Simulation summary

compound & space group & functional & result \\
\hline
Co(AsF6)2 & P-1 & r²SCAN+U+rVV10 & elastic constant (C11) 50.2 GPa; elastic constant (C12) 16.5 GPa; elastic constant (C13) 14.2 GPa; elastic constant (C22) 78.3 GPa; elastic constant (C23) 19.1 GPa; elastic constant (C33) 40.8 GPa \\
triclinic K$_7$(P$_6$O$_{18}$)(NO$_3$)·H$_2$O & P1 & r²SCAN & elastic constant (C11) 47.0 GPa; elastic constant (C12) 20.5 GPa; elastic constant (C13) 20.5 GPa; elastic constant (C22) 46.7 GPa; elastic constant (C23) 14.2 GPa; elastic constant (C33) 52.6 GPa \\
monoclinic PtY$_6$S$_5$ & C2/m & r²SCAN & elastic constant (C46) 18.8 GPa \\
monoclinic Rh$_2$Sr$_8$P & C2/m & r²SCAN & elastic constant (C11) 40.9 GPa; elastic constant (C12) 22.8 GPa; elastic constant (C13) 17.8 GPa; elastic constant (C22) 34.3 GPa; elastic constant (C23) 12.8 GPa; elastic constant (C33) 34.0 GPa \\
monoclinic La$_4$Sb$_2$N$_2$Se & C2/m & r²SCAN+rVV10 & elastic constant (C44) 42.4 GPa; elastic constant (C55) 15.5 GPa; elastic constant (C66) 35.2 GPa; elastic constant (C15) 13.1 GPa; elastic constant (C25) 0.6 GPa; elastic constant (C35) 5.7 GPa \\
monoclinic AuIrSr$_6$ & C2/m & r²SCAN+rVV10 & elastic constant (C46) 0.3 GPa \\
AgCo(SO4)2 & P-1 & r²SCAN+U & elastic constant (C45) -1.5 GPa; elastic constant (C46) 3.4 GPa; elastic constant (C56) 2.6 GPa \\
monoclinic Ti$_2$TeSe$_3$ & Pm & r²SCAN+rVV10 & elastic constant (C46) -3.6 GPa \\